Calculated properties

## ruthenia (space group P4_2/mnm, tetragonal), +1% biaxial strain in the (001) plane
PW91 results
mean density of states in a window of roughly ±0.2 eV centred on EF: 0.586 states/eV per atom

## Ga2NbRu (space group I-4m2, tetragonal)
PBEsol results
mean density of states in a window of roughly ±0.2 eV centred on EF: 0.520 states/eV per atom
Fermi-surface average of vF: 3.922 10⁵ m/s

## BaRh2 (space group Fd-3m, cubic)
PBE results
mean density of states in a window of roughly ±0.2 eV centred on EF: 1.335 states/eV per atom

## Ta6AuPd (space group Pm-3)
PBEsol results
mean density of states in a window of roughly ±0.2 eV centred on EF: 1.198 states/eV per atom

## ordered Ta0.5Nb0.5 (space group Pm-3m, cubic)
r²SCAN results
mean density of states in a window of roughly ±0.2 eV centred on EF: 1.409 states/eV per atom
Fermi-surface average of vF: 5.561 10⁵ m/s
shear modulus (VRH average): 49.40 GPa
VRH Young's modulus: 136.3 GPa
elastic tensor component C11: 264.6 GPa
elastic tensor component C12: 151.2 GPa

## As3InW (space group R-3c, rhombohedral)
TPSS results
mean density of states in a window of roughly ±0.2 eV centred on EF: 0.486 states/eV per atom

## Ag2AuIn (space group P-6m2, hexagonal)
AM05 results
remark: doubtful
mean density of states in a window of roughly ±0.2 eV centred on EF: 0.304 states/eV per atom
Fermi-surface average of vF: 8.738 10⁵ m/s

## fcc palladium
r²SCAN results
mean density of states in a window of roughly ±0.2 eV centred on EF: 2.043 states/eV per atom
Fermi-surface average of vF: 2.926 10⁵ m/s
shear modulus (VRH average): 39.44 GPa
VRH Young's modulus: 110.5 GPa
elastic tensor component C11: 212.3 GPa
elastic tensor component C12: 171.7 GPa
observed: shear modulus = 43.6 GPa (fcc), Young's modulus = 117 GPa (fcc), C11 = 227 GPa (cubic, single crystal, 298 K, adiabatic), C12 = 176.04 GPa (fcc, single crystal, 300 K, adiabatic)

## α-tungsten monocarbide
r²SCAN results
mean density of states in a window of roughly ±0.2 eV centred on EF: 0.130 states/eV per atom
polarization-averaged intraband plasma energy: 3.123 eV
basal-plane Drude plasma energy ħω_p: 3.152 eV
c-axis unscreened plasma energy: 3.065 eV
product of resistivity and electron mean free path, averaged over directions: 28.26 10⁻¹⁶ Ω m²
in-plane ρλ product: 26.69 10⁻¹⁶ Ω m²

## yttrium monotelluride (space group P-6m2, hexagonal), on the lattice of ZrTe
r²SCAN results
mean density of states in a window of roughly ±0.2 eV centred on EF: 1.168 states/eV per atom
Fermi-surface average of vF: 2.972 10⁵ m/s

## boron nitride (space group P-6m2, hexagonal), started as WC type
rVV10 results
mean density of states in a window of roughly ±0.2 eV centred on EF: 0.225 states/eV per atom
Fermi-surface average of vF: 8.446 10⁵ m/s
E − EZB: 2611 meV atom⁻¹

## CoPdSi (space group F-43m, cubic)
PBEsol results
mean density of states in a window of roughly ±0.2 eV centred on EF: 0.615 states/eV per atom
Fermi-surface average of vF: 4.274 10⁵ m/s